DFT results

r2SCAN run on triclinic Rb2KCdF6 (space group P-1) finished: energy above the ground-state hull = 19 meV atom⁻¹, atomization energy per atom = 3.40 eV per atom, N(EF) = 0.81 per eV per atom, unenhanced Sommerfeld coefficient γ = 19.2 mJ/(mol K²), volumetric mass density = 3.83 g/cm³
r2SCAN run on tetragonal ScMgCu4Sn2 (space group P4/mmm) finished: energy above the ground-state hull = 132 meV atom⁻¹, atomization energy per atom = 3.66 eV per atom, N(EF) = 0.25 per eV per atom, unenhanced Sommerfeld coefficient γ = 4.72 mJ/(mol K²), volumetric mass density = 7.26 g/cm³, DFT+SOC formation energy = -0.177 eV per atom
PET-OMAD-S (machine-learned potential) run on trigonal Al3B3P4As2 (space group P3m1) finished: minimum optical phonon frequency ω_min at the Γ point (imaginary modes negative) = 55.42 cm⁻¹, direction-averaged CLTE at room temperature = 1.962 ppm/K, mode-averaged Grüneisen parameter at room temperature = 0.297, Cp at room temperature = 230.4 J/(mol K), absolute entropy at 298.15 K = 246.6 J/(mol K)
r2SCAN run on orthorhombic Y3Ru (space group Pnma) finished: energy above the ground-state hull = 0.0 meV atom⁻¹, atomization energy per atom = 4.96 eV per atom, N(EF) = 0.65 per eV per atom, unenhanced Sommerfeld coefficient γ = 6.16 mJ/(mol K²), volumetric mass density = 5.69 g/cm³
r2SCAN run on hexagonal YNi2Rh3 (space group P6/mmm) finished: energy above the ground-state hull = 38 meV atom⁻¹, atomization energy per atom = 5.32 eV per atom, N(EF) = 0.90 per eV per atom, unenhanced Sommerfeld coefficient γ = 12.72 mJ/(mol K²), volumetric mass density = 9.31 g/cm³
r2SCAN run on tetragonal USiSe (space group I4/mmm) finished: energy above the ground-state hull = 83 meV atom⁻¹, atomization energy per atom = 5.22 eV per atom, N(EF) = 0.71 per eV per atom, unenhanced Sommerfeld coefficient γ = 5.01 mJ/(mol K²), volumetric mass density = 8.79 g/cm³, DFT+SOC formation energy = -1.016 eV per atom [measured: USiSe (tetragonal, P4/nmm): density = 8.98 g/cm³ (X-ray density)]
r2SCAN run on tetragonal InGa2Sn (space group P4/mmm) finished: energy above the ground-state hull = 161 meV atom⁻¹, atomization energy per atom = 2.67 eV per atom, N(EF) = 0.44 per eV per atom, unenhanced Sommerfeld coefficient γ = 4.12 mJ/(mol K²), volumetric mass density = 6.88 g/cm³, DFT+SOC formation energy = 0.163 eV per atom
r2SCAN run on orthorhombic Mg2ZnAl (space group Amm2) finished: energy above the ground-state hull = 43 meV atom⁻¹, atomization energy per atom = 2.15 eV per atom, N(EF) = 0.33 per eV per atom, unenhanced Sommerfeld coefficient γ = 3.16 mJ/(mol K²), volumetric mass density = 3.14 g/cm³
PBEsol+DMFT run on tetragonal IrCo8 (space group I4/mmm), under 4 GPa finished: linear specific heat coefficient γ = 79.722 mJ/(mol K²)
r2SCAN run on monoclinic BaAuO2 (space group C2/m) finished: minimum optical phonon frequency ω_min at the Γ point (imaginary modes negative) = 45.34 cm⁻¹, direction-averaged CLTE at room temperature = 8.722 ppm/K, mode-averaged Grüneisen parameter at room temperature = 1.081, Cp at room temperature = 86.56 J/(mol K), absolute entropy at 298.15 K = 124.24 J/(mol K)
r2SCAN run on rhombohedral Sc4Cu2AgZn (space group R-3m) finished: energy above the ground-state hull = 17 meV atom⁻¹, atomization energy per atom = 3.82 eV per atom, N(EF) = 0.70 per eV per atom, unenhanced Sommerfeld coefficient γ = 13.12 mJ/(mol K²), volumetric mass density = 5.50 g/cm³
r2SCAN+DMFT at 600 K with a fixed double counting run on Sc8Ti10N21 (space group C2/m), double counting: fixed, bands: r2scan, kelvin: 600 finished: minimum of the magnetic-ion character at the VBM and at the CBM (DMFT, 0 if gapless or if the gap is set by a wide band) = 0.00 %, electronic heat capacity coefficient by DMFT = 12 mJ/(mol K²)
r2SCAN run on hexagonal MgTaB4 (space group P6/mmm) finished: energy above the ground-state hull = 36 meV atom⁻¹, atomization energy per atom = 6.25 eV per atom, N(EF) = 0.28 per eV per atom, unenhanced Sommerfeld coefficient γ = 3.96 mJ/(mol K²), volumetric mass density = 7.35 g/cm³, DFT+SOC formation energy = -0.505 eV per atom
r2SCAN run on monoclinic In5Te (space group Cm) finished: atomization energy per atom = 2.47 eV per atom, N(EF) = 0.41 per eV per atom, unenhanced Sommerfeld coefficient γ = 5.88 mJ/(mol K²), volumetric mass density = 6.65 g/cm³, DFT+SOC formation energy = -0.088 eV per atom
PBEsol+DMFT run on tetragonal LuCuCoP2 (space group I-4m2) finished: linear specific heat coefficient γ = 4.280 mJ/(mol K²)
PBEsol+DMFT run on AlRu (space group P4/mmm) finished: linear specific heat coefficient γ = 4.720 mJ/(mol K²)
r2SCAN, harmonic, at constant volume run on Ti3O(PO4)3 (space group P21/m) finished: Cv (r2SCAN, harmonic, T = 298 K) = 308 J/(mol K)
r2SCAN run on cubic Au4Sn3 (space group I-43d) finished: energy above the ground-state hull = 83 meV atom⁻¹, atomization energy per atom = 3.38 eV per atom, N(EF) = 0.37 per eV per atom, unenhanced Sommerfeld coefficient γ = 6.02 mJ/(mol K²), volumetric mass density = 12.66 g/cm³, DFT+SOC formation energy = -0.015 eV per atom
r2SCAN, harmonic, at constant volume run on triclinic BaGa2GeSe6 (space group P1) finished: Cv (r2SCAN, harmonic, T = 298 K) = 236 J/(mol K)
r2SCAN run on tetragonal Ca2BiH (space group P4/nmm) finished: vibrational entropy at 50 K = 17.2 J/(mol K), vibrational entropy at 100 K = 48.0 J/(mol K), vibrational entropy at 200 K = 92.4 J/(mol K), vibrational entropy at 298 K = 122.8 J/(mol K), vibrational entropy at 600 K = 183.6 J/(mol K), vibrational entropy at 1000 K = 232.4 J/(mol K)
r2SCAN run on ErAu (space group Cmcm) (remark: 4f levels left out) finished: energy above the ground-state hull = 0.0 meV atom⁻¹, N(EF) = 0.65 per eV per atom, unenhanced Sommerfeld coefficient γ = 3.08 mJ/(mol K²), volumetric mass density = 13.25 g/cm³, DFT+SOC formation energy = -1.009 eV per atom
r2SCAN run on Sc2ZnSb (space group Amm2) finished: energy above the ground-state hull = 86 meV atom⁻¹, atomization energy per atom = 3.71 eV per atom, N(EF) = 0.67 per eV per atom, unenhanced Sommerfeld coefficient γ = 6.32 mJ/(mol K²), volumetric mass density = 5.35 g/cm³, DFT+SOC formation energy = -0.693 eV per atom
r2SCAN run on tetragonal Mn3PdPt12 (space group P4/mmm) finished: energy above the ground-state hull = 0.0 meV atom⁻¹, atomization energy per atom = 5.52 eV per atom, N(EF) = 0.75 per eV per atom, unenhanced Sommerfeld coefficient γ = 28.3 mJ/(mol K²), volumetric mass density = 18.06 g/cm³, DFT+SOC formation energy = -0.382 eV per atom
r2SCAN+U run on triclinic MgCoGe2O6 (space group P-1) finished: heat capacity at constant volume (50 K) = 18 J/(mol K), heat capacity at constant volume (100 K) = 66 J/(mol K), heat capacity at constant volume (200 K) = 140 J/(mol K), heat capacity at constant volume (298 K) = 181 J/(mol K), heat capacity at constant volume (600 K) = 227 J/(mol K), heat capacity at constant volume (1000 K) = 241 J/(mol K)
r2SCAN+rVV10 run on cubic In8As7P (space group F-43m) finished: V(300 K) = 27.93 Å^3/atom, theoretical density at a temperature of 300 K = 5.48 g/cm³, static bulk modulus = 61 GPa, inverse compressibility at 0 K = 60 GPa, inverse compressibility at room temperature = 60 GPa, Cp at room temperature = 379 J/(mol K)
r2SCAN run on D019 ZrNi3 (space group P63/mmc) finished: energy above the ground-state hull = 0.0 meV atom⁻¹, atomization energy per atom = 5.35 eV per atom, N(EF) = 0.33 per eV per atom, unenhanced Sommerfeld coefficient γ = 3.08 mJ/(mol K²), volumetric mass density = 8.65 g/cm³ [measured: density = 8.3 g/cm³]
r2SCAN run on Sr4IrPd (space group C2/c) finished: energy above the ground-state hull = 81 meV atom⁻¹, atomization energy per atom = 3.35 eV per atom, N(EF) = 0.50 per eV per atom, unenhanced Sommerfeld coefficient γ = 7.14 mJ/(mol K²), volumetric mass density = 5.48 g/cm³, DFT+SOC formation energy = -0.265 eV per atom
r2SCAN run on monoclinic Ca4DyO(BO3)3 (space group Cm) finished: heat capacity at constant volume (50 K) = 47 J/(mol K), heat capacity at constant volume (100 K) = 133 J/(mol K), heat capacity at constant volume (200 K) = 248 J/(mol K), heat capacity at constant volume (298 K) = 308 J/(mol K), heat capacity at constant volume (600 K) = 391 J/(mol K), heat capacity at constant volume (1000 K) = 425 J/(mol K)
r2SCAN+rVV10 run on orthorhombic BaRhBiSb (space group Cmcm) finished: energy above the ground-state hull = 69 meV atom⁻¹, atomization energy per atom = 4.10 eV per atom, N(EF) = 0.47 per eV per atom, unenhanced Sommerfeld coefficient γ = 4.40 mJ/(mol K²), volumetric mass density = 8.37 g/cm³, DFT+SOC formation energy = -0.733 eV per atom
PBEsol run on tetragonal AgAlSe2 (space group P-4m2) finished: minimum optical phonon frequency ω_min at the Γ point (imaginary modes negative) = 45.80 cm⁻¹, direction-averaged CLTE at room temperature = 2.494 ppm/K, mode-averaged Grüneisen parameter at room temperature = 0.290, Cp at room temperature = 92.88 J/(mol K), absolute entropy at 298.15 K = 152.88 J/(mol K)
r2SCAN run on Fe2TiAl (space group P4/mmm) finished: energy above the ground-state hull = 89 meV atom⁻¹, atomization energy per atom = 4.62 eV per atom, N(EF) = 0.52 per eV per atom, unenhanced Sommerfeld coefficient γ = 4.88 mJ/(mol K²), volumetric mass density = 5.91 g/cm³
r2SCAN+rVV10 run on monoclinic Tl3MnPu2Te6 (space group C2/m) finished: energy above the ground-state hull = 34 meV atom⁻¹, atomization energy per atom = 3.55 eV per atom, N(EF) = 0.36 per eV per atom, unenhanced Sommerfeld coefficient γ = 10.1 mJ/(mol K²), volumetric mass density = 8.00 g/cm³, DFT+SOC formation energy = -0.767 eV per atom